Computed values

hexagonal AlCuLu (space group #189) | DFT-r2SCAN | net magnetization: 0.00 μB/atom